Computed values

AuPS4 (P-1), interstitial Li atom (Li_{i}), optimal growth conditions for forming the defect by r²SCAN+rVV10 with HSE06 band edges (remark: further charges may be stable) -> formation energy with the Fermi level at midgap 0.67 eV
monoclinic CoC2O4·2H2O by r²SCAN+U+rVV10 -> energy above the hull (EAH) 41 meV/atom, theoretical density 2.61 g/cc
SnGeSe4 (C2) by GGA-PBEsol -> highest zone-center phonon frequency of the computed cell 290.0 cm^-1, ΔE_mix vs. I-42d GeSe2 and I-42d SnSe2 -2.025 meV/atom
NaCoCl3 (Cmc21) by r²SCAN+D3(BJ) -> hole effective mass m_h* harmonically averaged over directions 4.006 mₑ, largest on-site spin moment 2.587 μ_B
Sn2Sc8Te (C2/m) by r²SCAN -> mean Sc Bader volume 17.4 Å^3, mean Sn Bader volume 40.1 Å^3, mean Te Bader volume 35.8 Å^3
SnMo4V (Cmmm) by r²SCAN -> length of lattice vector a 4.429 Å, unit-cell edge length b 13.22 Å, unit-cell edge length c 3.277 Å, theoretical density 9.575 g/cc, nearest-neighbor distance averaged over all atoms 2.719 Å, smallest first-neighbour distance of molybdenum 2.700 Å
ZnIr6Zr5 (Immm) by r²SCAN -> ω_p 4.16 eV, root mean square (RMS) electron velocity on the Fermi surface 4.45 ×10⁵ m/s, resistivity–mean free path product (ρλ) 14.3 ×10⁻¹⁶ Ω m², lowest Drude plasma frequency 3.05 eV, ħω_p (max) 5.73 eV, ρ × λ (best axis) 7.64 ×10⁻¹⁶ Ω m²
Na2Cu2SeS (Pmmn) by r²SCAN+rVV10 -> E_form -0.75 eV atom⁻¹
Cu2NiGeS4 (Fmm2) by r²SCAN -> mean atomic volume 18.0 Å³ per atom
HfTaSi (I4/mcm), random solid solution by r²SCAN -> mixing enthalpy 10.9 meV/atom, solid-solution interaction parameter W 0.066 eV per shared site, spin magnetisation per atom 0.00 μ_B/atom, theoretical density 12.52 g/cc, excess volume relative to Vegard's law -0.6 %
Ga3AlNAs3 (Pm), -0.5% biaxial strain in the (001) plane by r²SCAN -> strain-induced change in total energy 0.572 meV/atom, ⟨σ_∥⟩ (tension positive) -0.968 GPa
CdAl4As4S (R3m), at 600 K by r²SCAN -> median group velocity v_g of the heat carriers in the most thermally resistive direction 2.0 km s⁻¹, median lifetime of heat-carrying phonons along the direction of lowest thermal conductivity 39 ps
Ag2YLaSr2Se6 (Cm) by GGA-PBEsol -> frequency of the lowest Γ-point optical mode (negative values denote imaginary frequencies) 25.37 cm^-1
Heusler LiAg2Sn (Fm-3m), (331) surface by r²SCAN -> workfunction 3.93 eV
(11-21) AlNiY surface (P-62m), Al termination above Ni by r²SCAN -> workfunction 4.01 eV
VHf3N (C2/m) by GGA-PBEsol -> calculated bandgap energy 0.00 eV
Ca2YZrAs4 (P2/m) by r²SCAN -> CIE L* 67, CIELAB a* -4, CIELAB yellow-blue coordinate b* 13, CIE 1976 a,b chroma 14
Zr6CN2 (P-31m), neutral C interstitial, 27-atom cell by DFT-LDA -> density of states N(E) averaged over approximately E_F ± 0.4 eV 0.678 states/eV per atom
Dy2Eu3Si3 (I4/mcm) by r²SCAN -> E_form -0.65 eV atom⁻¹
ZrC5H5Br3 (P-1), p-type carriers by HSE06 + SOC -> peak relaxation-time-normalized power factor at 300 K 5.0 ×10¹⁰ W/(m K² s), peak relaxation-time-normalized power factor at 600 K 7.2 ×10¹⁰ W/(m K² s), peak relaxation-time-normalized power factor at 900 K 7.2 ×10¹⁰ W/(m K² s)
(310) RuNb2Ta3 surface (C2/m) by r²SCAN -> surface formation energy 2.61 J m⁻²
V3Mn2O8 (C2/m), 600 K by r²SCAN+U -> force from third-order IFCs as % of that from second-order IFCs at classical thermal displacements 22, four-phonon scattering as a percentage of all scattering of heat-carrying phonons 13, wave-like tunneling share of κ_L in percent 28
Ga12Pd6Ba (R-3m) by r²SCAN -> E_form -0.52 eV atom⁻¹
La3Pt4Ge4 (Immm) by r²SCAN -> imaginary part of the dielectric constant due to interband transitions at 0.5 eV 54, imaginary part of the dielectric constant due to interband transitions at 0.75 eV 35, imaginary part of the dielectric constant due to interband transitions at 1 eV 23, imaginary part of the dielectric constant due to interband transitions at 1.25 eV 18, imaginary part of the dielectric constant due to interband transitions at 1.5 eV 14, imaginary part of the dielectric constant due to interband transitions at 2 eV 11